VSi (P2<sub>1</sub>3) was studied in vdW-DF-C09, where its density of states within about 0.2 eV of the Fermi level equals 0.494 states/eV per atom.
Within HSE12+SOC, L12 NbRh<sub>3</sub> is found to have a density of states within about 0.2 eV of the Fermi level of 0.316 states/eV per atom and a mean Fermi velocity of 7.430 10⁵ m/s.
Within r2SCAN meta-GGA, the (100) surface of Mo2RuNi (I4/mmm) (3.8 Å film) (remark: doubtful) is found to have a density of states within about 0.2 eV of the Fermi level of 0.950 states/eV per atom.
A free-standing 2D crystal of CoTeBr (Pmmn) (2L) was studied in HSE06 hybrid DFT, where its density of states within about 0.2 eV of the Fermi level equals 0.234 states/eV per atom, its spin polarisation near the Fermi level equals 8.94 % and its largest spin moment on one atom equals 0.819 μB.
the PtCuAl<sub>4</sub>(001) surface (C2/m) (d<sub>slab</sub> = 14.1 Å) was studied in SG4, where its density of states within about 0.2 eV of the Fermi level equals 0.387 states/eV per atom.
the Cr<sub>2</sub>Rh<sub>3</sub>Pt<sub>4</sub>(001) surface (C2/m) (d<sub>slab</sub> = 15.3 Å) was studied in r2SCAN meta-GGA (remark: not the ground state; doubtful), where its density of states within about 0.2 eV of the Fermi level equals 1.103 states/eV per atom, its spin polarisation near the Fermi level equals 35.42 % and its largest spin moment on one atom equals 3.215 μB.
Within MS2, Nb<sub>2</sub>In (I4/mmm) is found to have a density of states within about 0.2 eV of the Fermi level of 0.839 states/eV per atom and a mean Fermi velocity of 3.328 10⁵ m/s.
Fe<sub>3</sub>Sn (P6<sub>3</sub>/mmc) (+0.5% strain applied along the [1-100] axis) was studied in HISS, where its density of states within about 0.2 eV of the Fermi level equals 0.265 states/eV per atom and its spin polarisation near the Fermi level equals -16.73 %.
Within optB88-vdW, AgPt<sub>5</sub> (P4/mmm) is found to have a density of states within about 0.2 eV of the Fermi level of 1.503 states/eV per atom.
Within BLYP, AlW<sub>4</sub> (I4/m) is found to have a density of states within about 0.2 eV of the Fermi level of 0.526 states/eV per atom.
CrB-type ScSi (Cmcm) (at 5 GPa) was studied in DFT-LDA, where its density of states within about 0.2 eV of the Fermi level equals 0.506 states/eV per atom and its mean Fermi velocity equals 4.357 10⁵ m/s.
Pt<sub>2</sub>ZnGa<sub>2</sub> (P-3m1) was studied in DFT (PBEsol), where its density of states within about 0.2 eV of the Fermi level equals 0.289 states/eV per atom, its shear modulus (Hill average) equals 49.23 GPa, its Young's modulus (Hill average) equals 133.7 GPa, its elastic constant C11 equals 215.1 GPa, its elastic constant C12 equals 116.9 GPa and its elastic constant C13 equals 123.5 GPa.
Within rMGGAC, CrB-type yttrium monosilicide (Cmcm) is found to have a density of states within about 0.2 eV of the Fermi level of 0.447 states/eV per atom and a mean Fermi velocity of 5.024 10⁵ m/s.
TaZn<sub>2</sub>Si (P4/mmm) was studied in DFT-LDA, where its density of states within about 0.2 eV of the Fermi level equals 0.472 states/eV per atom and its mean Fermi velocity equals 5.918 10⁵ m/s.
TiFePb<sub>2</sub>O<sub>6</sub> (Fm-3m) was studied in LAK, where its density of states within about 0.2 eV of the Fermi level equals 0.169 states/eV per atom, its spin polarisation near the Fermi level equals 88.58 % and its largest spin moment on one atom equals 3.554 μB.
Mn<sub>2</sub>Pd<sub>3</sub>Ge (P-3m1) (at 6 GPa) was studied in r2SCAN meta-GGA, where its density of states within about 0.2 eV of the Fermi level equals 0.386 states/eV per atom, its spin polarisation near the Fermi level equals -9.63 %, its shear modulus (Hill average) equals 32.76 GPa, its Young's modulus (Hill average) equals 92.57 GPa, its elastic constant C11 equals 262.0 GPa and its elastic constant C12 equals 149.7 GPa.
NbAg<sub>2</sub> (P6/mmm) (at 12 GPa) was studied in WC, where its density of states within about 0.2 eV of the Fermi level equals 0.294 states/eV per atom and its mean Fermi velocity equals 5.428 10⁵ m/s.
Within DFT (PBEsol), HfPtSi (Imm2) is found to have a density of states within about 0.2 eV of the Fermi level of 0.502 states/eV per atom, a shear modulus (Hill average) of 87.50 GPa, a Young's modulus (Hill average) of 228.9 GPa, an energy relative to the Pnma structure of 62.39 meV/atom, a Poisson's ratio (Hill average) of 0.308 and a longitudinal speed of sound in a polycrystal of 4.792 km/s.
Cd<sub>9</sub>Li (P4/mmm) was studied in AM05, where its density of states within about 0.2 eV of the Fermi level equals 0.342 states/eV per atom.
Within DFT (PBEsol), CaZnSi (Imma) (keeping the CaAlSi lattice) is found to have a density of states within about 0.2 eV of the Fermi level of 0.366 states/eV per atom, a Drude plasma energy (mean over directions) of 5.372 eV and a resistivity times mean free path, ρλ (mean over directions) of 13.66 10⁻¹⁶ Ω m².
Within HSE06 hybrid DFT, Zr<sub>6</sub>AuAg (I4/mmm) is found to have a density of states within about 0.2 eV of the Fermi level of 0.641 states/eV per atom.
Hf<sub>2</sub>Ti<sub>2</sub>CN<sub>3</sub> (Pmmm) was studied in LAK, where its density of states within about 0.2 eV of the Fermi level equals 0.334 states/eV per atom.
Within DFT (PBEsol), ZrTiCo<sub>2</sub>Cu<sub>2</sub>In<sub>2</sub> (P-4m2) is found to have a density of states within about 0.2 eV of the Fermi level of 0.909 states/eV per atom, a shear modulus (Hill average) of 51.11 GPa, a Young's modulus (Hill average) of 138.1 GPa, an elastic constant C11 of 233.4 GPa, an elastic constant C12 of 96.45 GPa and an elastic constant C13 of 132.8 GPa.
Within r2SCAN meta-GGA, Fe<sub>5</sub>CoNi (R3m) is found to have a density of states within about 0.2 eV of the Fermi level of 0.852 states/eV per atom, a spin polarisation near the Fermi level of -70.58 % and a largest spin moment on one atom of 2.743 μB.
Within HISS, the VIr<sub>5</sub>(010) surface (Cmmm) (d<sub>slab</sub> = 11.4 Å) is found to have a density of states within about 0.2 eV of the Fermi level of 0.610 states/eV per atom.
MgZr2Al (I4/mmm) was studied in TM, where its density of states within about 0.2 eV of the Fermi level equals 0.947 states/eV per atom and its mean Fermi velocity equals 3.451 10⁵ m/s.
phosphorus (P-3m1) was studied in TASK, where its density of states within about 0.2 eV of the Fermi level equals 0.131 states/eV per atom.
Within rev-vdW-DF2, CaNiGeH (P4/nmm) is found to have a density of states within about 0.2 eV of the Fermi level of 0.341 states/eV per atom.
TaNbGe<sub>3</sub>As (Cm) was studied in HSE06 hybrid DFT, where its density of states within about 0.2 eV of the Fermi level equals 0.396 states/eV per atom.
Within DFT (PBEsol), the Ba<sub>2</sub>SrMg(110) surface (P4/mmm) (d<sub>slab</sub> = 15.3 Å) is found to have a density of states within about 0.2 eV of the Fermi level of 1.387 states/eV per atom.
Within r2SCAN meta-GGA, YCu<sub>2</sub>Sn (Fm-3m) is found to have a density of states within about 0.2 eV of the Fermi level of 0.256 states/eV per atom, a mean Fermi velocity of 9.631 10⁵ m/s, a Drude plasma energy (mean over directions) of 5.872 eV and a resistivity times mean free path, ρλ (mean over directions) of 13.96 10⁻¹⁶ Ω m².
Within DFT (PBEsol), MgHfNi<sub>2</sub> (Fm-3m) is found to have a density of states within about 0.2 eV of the Fermi level of 0.658 states/eV per atom, a mean Fermi velocity of 5.164 10⁵ m/s, a shear modulus (Hill average) of 57.89 GPa, a Young's modulus (Hill average) of 152.4 GPa, an elastic constant C11 of 193.2 GPa and an elastic constant C12 of 110.7 GPa.